{"formula": "Y3TaO7", "sg": "C2221", "case": "interstitial Ta", "xc": "HSE", "(5+/4+) CTL above the VBM [eV]": 3.43, "(5+/4+) CTL below the CBM [eV]": 1.72, "(+/-) CTL above the VBM [eV]": 3.93, "(+/-) CTL below the CBM [eV]": 1.22}
{"formula": "non-crystalline Ta28.57O71.43", "case": "Si atom occupying an O site (SiO), averaged over sites", "xc": "HSE", "remark": "this method failed its lab check; a learned potential made the glass", "(-/2-) CTL above the VBM [eV]": 4.34, "(-/2-) CTL below the CBM [eV]": 0.54, "(2+/0) CTL above the VBM [eV]": 3.96, "(2+/0) CTL below the CBM [eV]": 0.92, "(0/2-) CTL above the VBM [eV]": 4.40, "(0/2-) CTL below the CBM [eV]": 0.49}
{"formula": "NaVO2F2", "sg": "P21", "case": "O-site vacancy (v_O), Wyck. 2a, frac. coords. 0.22 0.04 0.56", "xc": "DD-RSH-CAM", "remark": "further charges may be stable", "(2+/+) CTL above the VBM [eV]": 3.07, "(2+/+) CTL below the CBM [eV]": 3.15}
{"formula": "alpha-TeO2", "sg": "P41212", "case": "interstitial H (H_i)", "xc": "HSE", "(+/-) CTL above the VBM [eV]": 2.97, "(+/-) CTL below the CBM [eV]": 1.18}
{"formula": "LuTaO4", "sg": "I41/a", "case": "N atom occupying an O lattice site (NO)", "xc": "HSE", "remark": "further charges may be stable", "(3+/2+) CTL above the VBM [eV]": 0.96, "(3+/2+) CTL below the CBM [eV]": 5.05, "(2+/-) CTL above the VBM [eV]": 1.97, "(2+/-) CTL below the CBM [eV]": 4.04}
{"formula": "Ga7BN8", "sg": "Cm", "case": "interstitial H (H_i)", "xc": "HSE", "(+/-) CTL above the VBM [eV]": 2.72, "(+/-) CTL below the CBM [eV]": 0.70}
{"formula": "m-ZrO2", "case": "defect pair of a C atom occupying an O lattice site and a Ti atom occupying a Zr lattice site (CO–TiZr)", "xc": "r²SCAN", "remark": "some electrons of C_O–Ti_Zr(-3) may be the host's own", "(2-/3-) CTL above the VBM [eV]": 4.29}
{"formula": "Cd3Se2S", "sg": "Cc", "case": "V on Cd's site, site 4a at 0 0.08 0", "xc": "HSE", "(+/0) CTL above the VBM [eV]": 1.38, "(+/0) CTL below the CBM [eV]": 0.31}